First-principles data

According to hybrid DFT (HSE06), hexagonal Ta₂MoS₄Se₂ [P6̄m2] (+3% biaxial strain in the (0001) plane) has a computed electronic band gap of 0.0 eV.
At the r²SCAN+U shifted to the HSE06 gap level, monoclinic Fr₂NaVF₆ [C2/m] shows a direct-transition absorption onset at α = 1 × 10⁴ cm⁻¹ of 7.07 eV, a computed absorption edge offset above Eg of 3.49 eV, a direct-transition absorption onset at α = 10 × 10⁴ cm⁻¹ of 7.56 eV, an α at 589 nm (direct transitions only) of 0.00 per μm and an ideal PCE at 0.5 μm absorber thickness (direct transitions only) of 0.1 %.
According to hybrid DFT (HSE06), rhombohedral Ho₆WO₁₂ [R3̄] (remark: 4f levels left out) has a computed min. direct gap of 4.51 eV, a computed band gap with SOC of 4.33 eV and a computed direct band gap with SOC of 4.39 eV.
According to DFT (r2SCAN), monoclinic dibarium titanate has a dimensionless Fröhlich hole–LO-phonon coupling strength of 6.4 and an electron Fröhlich coupling constant of 3.8.
According to r²SCAN shifted to the HSE06 gap, Na4SnGe2S6 [C2] has a long-wavelength refractive index of 2.34, a high-frequency dielectric constant ε∞ of 5.49, a n at 589 nm of 2.54, a birefringence Δn at long wavelengths of 0.095, a birefringence Δn at 589 nm of 0.206 and an Abbe value of 6.8.
According to DFT (r2SCAN), orthorhombic MnRhAs₂ [Pmn2₁] has a mean Mn Bader volume of 11.0 Å^3, a mean Rh Bader volume of 16.4 Å^3 and a mean As Bader volume of 18.8 Å^3.
According to r²SCAN+D3(BJ), monoclinic C₁₂H₁₂S₄ [P2₁/c] (at 1 GPa) has a length of lattice vector a of 6.132 angstrom, a length of lattice vector b of 13.61 angstrom, a unit cell dimension c of 12.70 angstrom, a crystallographic density Dx of 1.787 g cm⁻³, a nearest-neighbor distance averaged over all atoms of 1.238 angstrom and a d_min(C–first shell) of 1.088 angstrom.
According to LDA+SOC, monoclinic SnGe₅P₆ [Cm] (at 3 GPa) has a computed electronic band gap of 0.0 eV.